DFT results

| Crystal | Symmetry | System | Functional | Remark | Result |
|---|---|---|---|---|---|
| Al(001)/WSi₂(110) stack | - | - | r2SCAN+rVV10 | - | interfacial work of separation 2.81 J/m^2; Wad (capped at 2γ_metal) 2.39 J/m^2; contact angle 0 deg; film–substrate separation 2.17 Å |
| Ba₄MgSi₂N₆ | No. 70 | silicon on the magnesium site (SiMg) | r2SCAN with HSE06 band edges | further charges may be stable | number of unpaired electrons in the +2 charge state 0.00; number of unpaired electrons in the +1 charge state 1; number of unpaired electrons in the 0 charge state 0.00 |
| ScHf₄Zr₄ intermetallic | No. 139 | - | DFT-r2SCAN | - | plasma frequency ωp 3.90 eV; square root of the mean-square Fermi velocity 3.07 ×10⁵ m/s; resistivity–mean free path product (ρλ) 10.9 ×10⁻¹⁶ Ω m²; plasma frequency along the direction where it is lowest 3.77 eV; largest principal plasma frequency 4.16 eV; resistivity–mean free path product along the best axis 9.36 ×10⁻¹⁶ Ω m² |
| MgTiIr₂ intermetallic | No. 123 | - | DFT-r2SCAN | - | EFG Vzz (Mg) -0.03 ×10²¹ V/m²; EFG Vzz (Ti) 0.72 ×10²¹ V/m²; quadrupole asymmetry parameter for titanium 0.00; Ti quadrupolar coupling constant CQ (absolute value) 4.29 MHz; highest-frequency Ti NQR line 0.919 MHz |
| Nb₅Ru₆Ga intermetallic | No. 12 | - | DFT-r2SCAN | - | plasma frequency ωp 3.57 eV; square root of the mean-square Fermi velocity 3.30 ×10⁵ m/s; resistivity–mean free path product (ρλ) 14.1 ×10⁻¹⁶ Ω m²; plasma frequency along the direction where it is lowest 2.58 eV; largest principal plasma frequency 3.99 eV; resistivity–mean free path product along the best axis 10.9 ×10⁻¹⁶ Ω m² |
| Cs₂ThI₅Cl | No. 107 | - | r2SCAN+rVV10 shifted to the HSE06 gap | - | direct absorption edge (α = 1 μm⁻¹) 3.99 eV; calculated onset–gap separation (E_onset − E_gap) 0.20 eV; direct absorption edge (α = 10 μm⁻¹) 4.21 eV; α_dir(589 nm) 0.00 per μm; ideal solar cell efficiency η (thickness L = 0.5 μm, direct absorption) 0.0 % |
| HoFe₂B₂ (holmium iron boride) | No. 139 | - | DFT-r2SCAN | - | Ho 5d projected DOS at the Fermi level (states/eV per Ho atom) 0.29; Fe 3d projected DOS at the Fermi level (states/eV per Fe atom) 0.36; B 2p projected DOS at the Fermi level (states/eV per B atom) 0.16 |
| K₂Sc₂Sb₂O | No. 139 | - | r2SCAN+rVV10 | - | EFG Vzz (O) -2.67 ×10²¹ V/m²; quadrupole asymmetry parameter for oxygen 0.00; O quadrupolar coupling constant CQ (absolute value) 1.65 MHz; highest-frequency O NQR line 0.496 MHz |
| C₆H₄N₂Se | No. 14 | at 3 GPa | r2SCAN+D3(BJ) | - | largest C–ligand distance in the first coordination shell 1.385 Å; volumetric change -13.49 % |
| Mg2Cu3P | P63/mmc | - | DFT-r2SCAN | - | ρλ along the worst axis 34.3 ×10⁻¹⁶ Ω m² |
| barium metatantalate | No. 162 | -3% biaxial strain in the (11-20) plane | DFT-r2SCAN | - | wavenumber of the lowest-lying optical phonon at the Brillouin zone centre (negative if imaginary) 27.07 cm⁻¹; direction-averaged optical dielectric constant 3.782; directionally averaged long-wavelength refractive index 1.945 |
| Mn3Si | Fm-3m | - | DFT-r2SCAN | metallic, and in good metals electrons carry most of the heat | electronic thermal conductivity at 300 K from the Wiedemann–Franz law (PBEsol) 18 W m-1 K-1; B/G ratio 2.39; longitudinal sound velocity 6.51 km s⁻¹; shear sound velocity 3.37 km s⁻¹; average sound velocity 3.77 km s⁻¹; T_Debye 501 K; minimal lattice thermal conductivity (k_min) 1.5 W m-1 K-1 |